First-principles data

Cu$_2$Sr$_2$SeSF$_2$ (space group P4mm) by r2SCAN meta-GGA (remark: signs depend on the cell's orientation) -> r$_{51}$ 0.79 pm/V, r$_{33}$ 0.25 pm/V, r$_{13}$ -0.23 pm/V
Zn$_6$MgY$_2$ (space group P-3m1) by r2SCAN meta-GGA -> absorption cross section per unit volume of a small sphere in water from 400 to 700 nm 22 μm²/μm³, absorption cross section per unit volume of a small sphere in water from 700 to 1350 nm 3.4 μm²/μm³
ZnMg$_5$Y$_6$ (space group Cmmm) by r2SCAN meta-GGA -> mean Bader effective charge Q$_B$ of Y 1.09 e, mean Bader effective charge Q$_B$ of Mg -0.91 e, mean Bader effective charge Q$_B$ of Zn -2.01 e
TeO$_2$ (space group Fdd2), Mn on the Te site by HSE06 hybrid DFT -> trap level E$_t$ − E$_v$ (2+/+) 0.01 eV, trap depth E$_c$ − E$_t$ (2+/+) 4.39 eV, trap level E$_t$ − E$_v$ (+/0) 0.33 eV, trap depth E$_c$ − E$_t$ (+/0) 4.07 eV, trap level E$_t$ − E$_v$ (0/−) 1.04 eV, trap depth E$_c$ − E$_t$ (0/−) 3.36 eV
La$_3$Ba$_2$Se$_6$ (space group C2/m) by r2SCAN+rVV10 -> R(450 nm) 21 %, R(550 nm) 15 %, R(633 nm) 13 %, R(650 nm) 13 %
La$_7$Ca$_2$ (space group P-31m) by r2SCAN meta-GGA -> formation energy from the elements 0.02 eV atom⁻¹
amorphous 80HfO$_2$-8.1Y$_2$O$_3$-11.9TiO$_2$ (mol%) by r2SCAN+rVV10 (remark: a learned potential made the glass) -> mass density 8.38 g/cm^3
ZnAgF$_3$ (space group P4/mbm) by r2SCAN meta-GGA -> E_above_hull 0.0 meV/atom, cohesive energy 3.42 eV atom⁻¹, ρ 6.18 g/cm^3